At the r2SCAN+U level, Ag1 Cl6 Pu1 Sn1 (P-31c, #163) shows a total spin moment of 5.00 μB/formula unit.
At the r2SCAN level, Al7 Mg5 O16 (P2/m, #10) (remark: the magnetic order is undecided) shows a total spin moment of 1.00 μB/formula unit.